Calculated properties

GeSe2 in Fdd2, no. 43 / r2SCAN + spin-orbit coupling (remark: The holes are so heavy that they may hop rather than move in bands, which the calculation assumes) / σa/τ (undoped, 900 K): 0.00019 ×10¹⁸ per Ω m s / intrinsic b-axis conductivity normalised by the relaxation time τ at 900 K: 0.00013 ×10¹⁸ per Ω m s / relaxation-time-normalized electrical conductivity of the undoped crystal parallel to the c axis at 900 K: 0.00011 ×10¹⁸ per Ω m s
BeGeAsP in Cc, no. 9 / r2SCAN + spin-orbit coupling (remark: The undoped crystal's own electrons and holes change the coefficient by 10 μV/K or more up to 10¹⁸ per cm³ at 900 K, and the second set's often at heavier doping and lower temperature too. Those values hang on the gap, and on giving electrons and holes the same relaxation time. r2SCAN usually makes a gap too narrow. HSE06 gives these bands a gap of 1.33 eV) / intrinsic conductivity per unit relaxation time (σ/τ) along the best-conducting principal axis at T = 600 K: 0.00088 ×10¹⁸ per Ω m s / intrinsic conductivity per unit relaxation time (σ/τ) along the best-conducting principal axis at T = 900 K: 0.033 ×10¹⁸ per Ω m s / undoped electrical conductivity over relaxation time along the second principal axis at 600 K: 0.00060 ×10¹⁸ per Ω m s / undoped electrical conductivity over relaxation time along the second principal axis at 900 K: 0.025 ×10¹⁸ per Ω m s / undoped conductivity-to-relaxation-time ratio in the third most conductive principal direction at 600 K: 0.00035 ×10¹⁸ per Ω m s / undoped conductivity-to-relaxation-time ratio in the third most conductive principal direction at 900 K: 0.016 ×10¹⁸ per Ω m s
MgHgTe2 in P-4m2, no. 115 / HSE06 + spin-orbit coupling / σa/τ (undoped, 600 K): 5.6e-05 ×10¹⁸ per Ω m s / σa/τ (undoped, 900 K): 0.0042 ×10¹⁸ per Ω m s / relaxation-time-normalized electrical conductivity of the undoped crystal parallel to the c axis at 600 K: 4.5e-05 ×10¹⁸ per Ω m s / relaxation-time-normalized electrical conductivity of the undoped crystal parallel to the c axis at 900 K: 0.0034 ×10¹⁸ per Ω m s
IrSbSe in Pca21 / r2SCAN + spin-orbit coupling (remark: The undoped crystal's own electrons and holes change the coefficient by 10 μV/K or more up to 10¹⁸ per cm³ at 900 K, and the second set's often at heavier doping and lower temperature too. Those values hang on the gap, and on giving electrons and holes the same relaxation time. r2SCAN usually makes a gap too narrow. HSE06 gives these bands a gap of 1.55 eV) / σa/τ (undoped, 600 K): 0.00017 ×10¹⁸ per Ω m s / σa/τ (undoped, 900 K): 0.012 ×10¹⁸ per Ω m s / intrinsic b-axis conductivity normalised by the relaxation time τ at 600 K: 0.00017 ×10¹⁸ per Ω m s / intrinsic b-axis conductivity normalised by the relaxation time τ at 900 K: 0.011 ×10¹⁸ per Ω m s / relaxation-time-normalized electrical conductivity of the undoped crystal parallel to the c axis at 600 K: 0.00017 ×10¹⁸ per Ω m s / relaxation-time-normalized electrical conductivity of the undoped crystal parallel to the c axis at 900 K: 0.011 ×10¹⁸ per Ω m s
wurtzite CuI in P63mc / r2SCAN + spin-orbit coupling / σa/τ (undoped, 900 K): 0.00017 ×10¹⁸ per Ω m s / relaxation-time-normalized electrical conductivity of the undoped crystal parallel to the c axis at 900 K: 0.00019 ×10¹⁸ per Ω m s
CaPdBN in P4/nmm / HSE06 + spin-orbit coupling / σa/τ (undoped, 300 K): 7.6 ×10¹⁸ per Ω m s / σa/τ (undoped, 600 K): 22 ×10¹⁸ per Ω m s / σa/τ (undoped, 900 K): 41 ×10¹⁸ per Ω m s / relaxation-time-normalized electrical conductivity of the undoped crystal parallel to the c axis at room temperature: 0.72 ×10¹⁸ per Ω m s / relaxation-time-normalized electrical conductivity of the undoped crystal parallel to the c axis at 600 K: 2.1 ×10¹⁸ per Ω m s / relaxation-time-normalized electrical conductivity of the undoped crystal parallel to the c axis at 900 K: 4.2 ×10¹⁸ per Ω m s
BiSbTe3 in P2/m, no. 10 / r2SCAN + spin-orbit coupling (remark: The undoped crystal's own electrons and holes change the coefficient by 10 μV/K or more up to 10¹⁹ per cm³ at 300 K, up to 10²⁰ at 600 K and up to 10²⁰ at 900 K, and the second set's often at heavier doping and lower temperature too. Those values hang on the gap, and on giving electrons and holes the same relaxation time. r2SCAN usually makes a gap too narrow. HSE06 gives these bands a gap of 0.12 eV) / electrical conductivity per relaxation time σ/τ of the undoped material at room temperature: 0.48 ×10¹⁸ per Ω m s / electrical conductivity per relaxation time σ/τ of the undoped material at 600 K: 3.3 ×10¹⁸ per Ω m s / electrical conductivity per relaxation time σ/τ of the undoped material at 900 K: 7.3 ×10¹⁸ per Ω m s
Ag2CdSiSe2S2 in C2, no. 5 / r2SCAN + spin-orbit coupling (remark: The undoped crystal's own electrons and holes change the coefficient by 10 μV/K or more up to 10¹⁸ per cm³ at 900 K, and the second set's often at heavier doping and lower temperature too. Those values hang on the gap, and on giving electrons and holes the same relaxation time. r2SCAN usually makes a gap too narrow. HSE06 gives these bands a gap of 1.70 eV) / electrical conductivity per relaxation time σ/τ of the undoped material at 600 K: 0.00016 ×10¹⁸ per Ω m s / electrical conductivity per relaxation time σ/τ of the undoped material at 900 K: 0.0097 ×10¹⁸ per Ω m s
BaTiN2 in P4/nmm, no. 129 / HSE06 + spin-orbit coupling / electrical conductivity per relaxation time σ/τ of the undoped material at 900 K: 0.00041 ×10¹⁸ per Ω m s
MgHfN2 in I41/amd, no. 141 / r2SCAN + spin-orbit coupling / electrical conductivity per relaxation time σ/τ of the undoped material at 600 K: 7.8e-05 ×10¹⁸ per Ω m s / electrical conductivity per relaxation time σ/τ of the undoped material at 900 K: 0.0059 ×10¹⁸ per Ω m s
Hf2FePdSb2 in I-42d, no. 122 / r2SCAN + spin-orbit coupling (remark: The undoped crystal's own electrons and holes change the coefficient by 10 μV/K or more up to 10¹⁹ per cm³ at 900 K, and the second set's often at heavier doping and lower temperature too. Those values hang on the gap, and on giving electrons and holes the same relaxation time. HSE06 gives these bands a gap of 1.20 eV) / electrical conductivity per relaxation time σ/τ of the undoped material at 600 K: 0.0013 ×10¹⁸ per Ω m s / electrical conductivity per relaxation time σ/τ of the undoped material at 900 K: 0.053 ×10¹⁸ per Ω m s
1T-PtS2 in P-3m1, no. 164 / HSE06 + spin-orbit coupling / electrical conductivity per relaxation time σ/τ of the undoped material at 600 K: 5.6e-05 ×10¹⁸ per Ω m s / electrical conductivity per relaxation time σ/τ of the undoped material at 900 K: 0.0077 ×10¹⁸ per Ω m s
WMoS4 in Cmm2, no. 35 / r2SCAN + spin-orbit coupling (remark: The undoped crystal's own electrons and holes change the coefficient by 10 μV/K or more up to 10¹⁸ per cm³ at 900 K, and the second set's often at heavier doping and lower temperature too. Those values hang on the gap, and on giving electrons and holes the same relaxation time. r2SCAN usually makes a gap too narrow. HSE06 gives these bands a gap of 1.49 eV) / σa/τ (undoped, 600 K): 0.00025 ×10¹⁸ per Ω m s / σa/τ (undoped, 900 K): 0.015 ×10¹⁸ per Ω m s / intrinsic b-axis conductivity normalised by the relaxation time τ at 600 K: 0.00019 ×10¹⁸ per Ω m s / intrinsic b-axis conductivity normalised by the relaxation time τ at 900 K: 0.011 ×10¹⁸ per Ω m s / relaxation-time-normalized electrical conductivity of the undoped crystal parallel to the c axis at 600 K: 0.00022 ×10¹⁸ per Ω m s / relaxation-time-normalized electrical conductivity of the undoped crystal parallel to the c axis at 900 K: 0.014 ×10¹⁸ per Ω m s
antiperovskite Sr3GeO in Pnma, no. 62 / r2SCAN + spin-orbit coupling (remark: The undoped crystal's own electrons and holes change the coefficient by 10 μV/K or more up to 10¹⁸ per cm³ at 600 K and up to 10¹⁹ at 900 K, and the second set's often at heavier doping and lower temperature too. Those values hang on the gap, and on giving electrons and holes the same relaxation time. r2SCAN usually makes a gap too narrow. HSE06 gives these bands a gap of 0.70 eV) / relaxation-time-normalized electrical conductivity of the undoped crystal parallel to the c axis at 600 K: 0.018 ×10¹⁸ per Ω m s / relaxation-time-normalized electrical conductivity of the undoped crystal parallel to the c axis at 900 K: 0.21 ×10¹⁸ per Ω m s
SrGaAsO in P63mc, no. 186 / r2SCAN + spin-orbit coupling / σa/τ (undoped, 900 K): 0.00027 ×10¹⁸ per Ω m s / relaxation-time-normalized electrical conductivity of the undoped crystal parallel to the c axis at 900 K: 1e-05 ×10¹⁸ per Ω m s
chalcopyrite AgInS2 / HSE06 + spin-orbit coupling / electrical conductivity per relaxation time σ/τ of the undoped material at 900 K: 0.00057 ×10¹⁸ per Ω m s
Ga4GeSb2Se in I-42m, no. 121 / r2SCAN + spin-orbit coupling (remark: The undoped crystal's own electrons and holes change the coefficient by 10 μV/K or more up to 10¹⁹ per cm³ at 600 K and up to 10¹⁹ at 900 K, and the second set's often at heavier doping and lower temperature too. Those values, of which some even have their sign reversed, hang on the gap, and on giving electrons and holes the same relaxation time. r2SCAN usually makes a gap too narrow. HSE06 gives these bands a gap of 0.58 eV) / σa/τ (undoped, 300 K): 0.010 ×10¹⁸ per Ω m s / σa/τ (undoped, 600 K): 0.31 ×10¹⁸ per Ω m s / σa/τ (undoped, 900 K): 1.3 ×10¹⁸ per Ω m s / relaxation-time-normalized electrical conductivity of the undoped crystal parallel to the c axis at room temperature: 0.0097 ×10¹⁸ per Ω m s / relaxation-time-normalized electrical conductivity of the undoped crystal parallel to the c axis at 600 K: 0.30 ×10¹⁸ per Ω m s / relaxation-time-normalized electrical conductivity of the undoped crystal parallel to the c axis at 900 K: 1.3 ×10¹⁸ per Ω m s
HgZnTe2 in Pmn21, no. 31 / HSE06 + spin-orbit coupling / σa/τ (undoped, 600 K): 0.0031 ×10¹⁸ per Ω m s / σa/τ (undoped, 900 K): 0.055 ×10¹⁸ per Ω m s / intrinsic b-axis conductivity normalised by the relaxation time τ at 600 K: 0.0028 ×10¹⁸ per Ω m s / intrinsic b-axis conductivity normalised by the relaxation time τ at 900 K: 0.050 ×10¹⁸ per Ω m s / relaxation-time-normalized electrical conductivity of the undoped crystal parallel to the c axis at 600 K: 0.0027 ×10¹⁸ per Ω m s / relaxation-time-normalized electrical conductivity of the undoped crystal parallel to the c axis at 900 K: 0.048 ×10¹⁸ per Ω m s
ScAuSi in P-6m2, no. 187 / r2SCAN + spin-orbit coupling (remark: The undoped crystal's own electrons and holes change the coefficient by 10 μV/K or more up to 10²⁰ per cm³ at 300 K, up to 10²⁰ at 600 K and up to 10²⁰ at 900 K, and the second set's often at heavier doping and lower temperature too. Those values, of which some even have their sign reversed, hang on the overlap, and on giving electrons and holes the same relaxation time. r2SCAN can close a real gap. HSE06 gives these bands no gap) / electrical conductivity per relaxation time σ/τ of the undoped material at room temperature: 42 ×10¹⁸ per Ω m s / electrical conductivity per relaxation time σ/τ of the undoped material at 600 K: 45 ×10¹⁸ per Ω m s / electrical conductivity per relaxation time σ/τ of the undoped material at 900 K: 51 ×10¹⁸ per Ω m s
ScWN3 in R3c, no. 161 / r2SCAN + spin-orbit coupling / electrical conductivity per relaxation time σ/τ of the undoped material at 900 K: 0.00082 ×10¹⁸ per Ω m s
PtGeSe4 in C2/m, no. 12 / HSE06 + spin-orbit coupling / intrinsic conductivity per unit relaxation time (σ/τ) along the best-conducting principal axis at T = 600 K: 0.0014 ×10¹⁸ per Ω m s / intrinsic conductivity per unit relaxation time (σ/τ) along the best-conducting principal axis at T = 900 K: 0.050 ×10¹⁸ per Ω m s / undoped electrical conductivity over relaxation time along the second principal axis at 600 K: 0.00065 ×10¹⁸ per Ω m s / undoped electrical conductivity over relaxation time along the second principal axis at 900 K: 0.026 ×10¹⁸ per Ω m s / undoped conductivity-to-relaxation-time ratio in the third most conductive principal direction at 600 K: 0.00049 ×10¹⁸ per Ω m s / undoped conductivity-to-relaxation-time ratio in the third most conductive principal direction at 900 K: 0.023 ×10¹⁸ per Ω m s
IrSbP in P21/c, no. 14 / HSE06 + spin-orbit coupling / intrinsic conductivity per unit relaxation time (σ/τ) along the best-conducting principal axis at T = 900 K: 0.0054 ×10¹⁸ per Ω m s / undoped electrical conductivity over relaxation time along the second principal axis at 900 K: 0.0028 ×10¹⁸ per Ω m s / undoped conductivity-to-relaxation-time ratio in the third most conductive principal direction at 900 K: 0.0021 ×10¹⁸ per Ω m s
Na2AuAs in Cmcm, no. 63 / r2SCAN + spin-orbit coupling (remark: The undoped crystal's own electrons and holes change the coefficient by 10 μV/K or more up to 10¹⁹ per cm³ at 600 K and up to 10¹⁹ at 900 K, and the second set's often at heavier doping and lower temperature too. Those values, of which some even have their sign reversed, hang on the gap, and on giving electrons and holes the same relaxation time. r2SCAN usually makes a gap too narrow. HSE06 gives these bands a gap of 0.69 eV) / electrical conductivity per relaxation time σ/τ of the undoped material at room temperature: 0.00073 ×10¹⁸ per Ω m s / electrical conductivity per relaxation time σ/τ of the undoped material at 600 K: 0.16 ×10¹⁸ per Ω m s / electrical conductivity per relaxation time σ/τ of the undoped material at 900 K: 1.1 ×10¹⁸ per Ω m s
CrB-type VB / r2SCAN + spin-orbit coupling (remark: The undoped crystal's own electrons and holes change the coefficient by 10 μV/K or more up to 10²¹ per cm³ at 300 K, up to 10²¹ at 600 K and up to 10²¹ at 900 K, and the second set's often at heavier doping and lower temperature too. Those values, of which some even have their sign reversed, hang on the overlap, and on giving electrons and holes the same relaxation time. r2SCAN can close a real gap. HSE06 gives these bands no gap) / σa/τ (undoped, 300 K): 250 ×10¹⁸ per Ω m s / σa/τ (undoped, 600 K): 250 ×10¹⁸ per Ω m s / σa/τ (undoped, 900 K): 250 ×10¹⁸ per Ω m s / intrinsic b-axis conductivity normalised by the relaxation time τ at room temperature: 380 ×10¹⁸ per Ω m s / intrinsic b-axis conductivity normalised by the relaxation time τ at 600 K: 370 ×10¹⁸ per Ω m s / intrinsic b-axis conductivity normalised by the relaxation time τ at 900 K: 370 ×10¹⁸ per Ω m s